Computed values

At the PBEsol level, cubic TiPtSi [F-43m] shows a volume of the conventional unit cell of 200.6 Å³ and a number of atoms in the cell of 12.

According to PBEsol, orthorhombic Sc3MnC3 [Cmcm] has a volume of the conventional unit cell of 355.8 Å³, a number of atoms in the cell of 28 and a volume per atom of 12.71 Å³.

According to PBEsol, orthorhombic Cu3NbSe2Te2 [Cmm2] has a volume of the conventional unit cell (16 atoms) of 376.7 Å³.

At the r2SCAN+rVV10 level, hexagonal Ca2CuAsTe [P6_3/mmc] shows a volume of the conventional unit cell (Z = 2) of 240.5 Å³.

At the r2SCAN level, orthorhombic V3MnRu4 [Pmmm] shows a volume of the conventional unit cell (8 atoms) of 107.5 Å³.

At the r2SCAN+U+rVV10 level, monoclinic Cu3NiCl8 [C2/m] shows a volume of the conventional unit cell of 491.8 Å³ and a number of atoms in the cell of 24.

According to PBEsol, AuAg7InBi [Pm] has a volume of the conventional unit cell of 192.6 Å³ and a number of formula units Z of 1.

At the HSE06 level, La2O2(SO4) [C2/c] shows a volume of the conventional unit cell of 495.4 Å³ and a number of formula units Z of 4.

According to SCAN, cubic Au3As [Pm-3m] has a volume of the conventional unit cell (Z = 1) of 69.80 Å³.

According to r2SCAN, Ba3Mo2O9 [R-3c] has a volume of the conventional unit cell (hexagonal axes, Z = 6) of 1238 Å³ and a volume per atom of 14.74 Å³.

According to r2SCAN, ScAlN2 [C2/m] has a volume of the conventional unit cell of 237.5 Å³ and a number of formula units Z of 6.

At the r2SCAN level, rhombohedral Na3AuC4N4 [R3c] shows a volume of the conventional unit cell (hexagonal axes, 72 atoms) of 1166 Å³.

At the rVV10 level, rhombohedral Ga5N4 [R-3m] shows a volume of the conventional unit cell (hexagonal axes, 27 atoms) of 301.5 Å³ and a volume per atom of 11.17 Å³.

At the optB88-vdW level, In2B2NAs3 [Amm2] shows a volume of the conventional unit cell of 301.3 Å³, a number of atoms in the cell of 16 and a volume per atom of 18.83 Å³.

According to MACE-MPA-0 (machine-learned potential), orthorhombic Hg2Cd2STe3 [Pmmm] has a volume of the conventional unit cell of 220.7 Å³ and a number of atoms in the cell of 8.

At the LAK level, Al2BN3 [P3m1] shows a volume of the conventional unit cell of 108.8 Å³ and a number of formula units Z of 2.